Computed values

With PBEsol, we obtain for C15 MgZn2 (space group Fd-3m) a ρ(300 K) for 8 nm × 8 nm wire of 26.9 micro-ohm cm. Calculations on trigonal La2LuTh (space group P-3m1) with PBEsol yield a ρ(300 K) for 8 nm × 8 nm wire of 63.7 micro-ohm cm. With PBEsol, we obtain for tetragonal ZrNi2Al5 (space group I4/mmm) a ρ(300 K) for 8 nm × 8 nm wire of 26.3 micro-ohm cm. Calculations on C15 CaAl2 (space group Fd-3m) with PBEsol yield a ρ(300 K) for 8 nm × 8 nm wire of 26.7 micro-ohm cm. Calculations on YPaPt4 (space group I4mm) with PBEsol yield a ρ(300 K) for 8 nm × 8 nm wire of 20.7 micro-ohm cm. Calculations on tetragonal ordered Mg0.5Cd0.5Pd (space group P4/mmm) with PBEsol yield a ρ(300 K) for 8 nm × 8 nm wire of 13.2 micro-ohm cm. Calculations on trigonal TaH (space group P3_121) with PBEsol yield a ρ(300 K) for 8 nm × 8 nm wire of 21.4 micro-ohm cm. With PBEsol, we obtain for tetragonal ThTcSi (space group P4/nmm) a ρ(300 K) for 8 nm × 8 nm wire of 58.9 micro-ohm cm.